First-principles data

compound & symmetry & functional & result \\
\hline
CoF6Tl2 & C2/m & r2SCAN+U & plasma frequency ω_p 1.27 eV; v_F,rms 1.88 ×10⁵ m/s; ρ_0λ product 57.7 ×10⁻¹⁶ Ω m²; ħω_p,min 0.67 eV; maximum plasma frequency 1.71 eV; resistivity–mean free path product along the best axis 33.8 ×10⁻¹⁶ Ω m² \\
Y6Se5 & C2/m & r2SCAN+rVV10 & plasma frequency ω_p 2.61 eV; v_F,rms 3.59 ×10⁵ m/s; ρ_0λ product 27.8 ×10⁻¹⁶ Ω m²; ħω_p,min 2.52 eV; maximum plasma frequency 2.77 eV; resistivity–mean free path product along the best axis 26.1 ×10⁻¹⁶ Ω m² \\
Ba2Au6GaAl & C2/m & r²SCAN & plasma frequency ω_p 3.80 eV; v_F,rms 6.35 ×10⁵ m/s; ρ_0λ product 22.6 ×10⁻¹⁶ Ω m²; ħω_p,min 3.55 eV; maximum plasma frequency 4.01 eV; resistivity–mean free path product along the best axis 20.5 ×10⁻¹⁶ Ω m² \\
Sc6Au5Ga & Cmmm & r²SCAN & plasma frequency ω_p 3.31 eV; v_F,rms 3.88 ×10⁵ m/s; ρ_0λ product 18.9 ×10⁻¹⁶ Ω m²; ħω_p,min 2.94 eV; maximum plasma frequency 3.61 eV; resistivity–mean free path product along the best axis 16.8 ×10⁻¹⁶ Ω m² \\
IrPt3Rh4 & C2/m & r²SCAN & plasma frequency ω_p 6.54 eV; v_F,rms 4.18 ×10⁵ m/s; ρ_0λ product 5.26 ×10⁻¹⁶ Ω m²; ħω_p,min 6.37 eV; maximum plasma frequency 6.64 eV; resistivity–mean free path product along the best axis 5.04 ×10⁻¹⁶ Ω m² \\
Pd4Pt & R-3m & r²SCAN & plasma frequency ω_p 6.96 eV; v_F,rms 4.31 ×10⁵ m/s; ρ_0λ product 5.60 ×10⁻¹⁶ Ω m²; ħω_p,min 6.24 eV; maximum plasma frequency 7.29 eV; resistivity–mean free path product along the best axis 5.15 ×10⁻¹⁶ Ω m² \\
RhCu5Zn2 & Pbam & r²SCAN & plasma frequency ω_p 4.81 eV; v_F,rms 6.12 ×10⁵ m/s; ρ_0λ product 14.4 ×10⁻¹⁶ Ω m²; ħω_p,min 4.06 eV; maximum plasma frequency 5.51 eV; resistivity–mean free path product along the best axis 10.8 ×10⁻¹⁶ Ω m² \\
Ge7Hf6Ni16 & Fm-3m & r²SCAN & plasma frequency ω_p 2.11 eV; v_F,rms 2.08 ×10⁵ m/s; ρ_0λ product 25.3 ×10⁻¹⁶ Ω m² \\
AuY2Zn & P4/mmm & r²SCAN & plasma frequency ω_p 3.83 eV; v_F,rms 4.73 ×10⁵ m/s; ρ_0λ product 16.6 ×10⁻¹⁶ Ω m²; ħω_p,min 2.83 eV; maximum plasma frequency 4.25 eV; resistivity–mean free path product along the best axis 13.6 ×10⁻¹⁶ Ω m² \\
CaRu2Sn2B & P4/mmm & r²SCAN & plasma frequency ω_p 3.28 eV; v_F,rms 4.78 ×10⁵ m/s; ρ_0λ product 24.0 ×10⁻¹⁶ Ω m²; ħω_p,min 3.11 eV; maximum plasma frequency 3.61 eV; resistivity–mean free path product along the best axis 20.4 ×10⁻¹⁶ Ω m² \\
Mn4MoV5 & P4/mmm & r²SCAN & plasma frequency ω_p 3.26 eV; v_F,rms 3.57 ×10⁵ m/s; ρ_0λ product 19.0 ×10⁻¹⁶ Ω m²; ħω_p,min 0.93 eV; maximum plasma frequency 3.94 eV; resistivity–mean free path product along the best axis 13.3 ×10⁻¹⁶ Ω m² \\
Bi2Pd2Sr & C2/m & r2SCAN+rVV10 & plasma frequency ω_p 4.41 eV; v_F,rms 6.94 ×10⁵ m/s; ρ_0λ product 17.9 ×10⁻¹⁶ Ω m²; ħω_p,min 4.21 eV; maximum plasma frequency 4.68 eV; resistivity–mean free path product along the best axis 16.6 ×10⁻¹⁶ Ω m² \\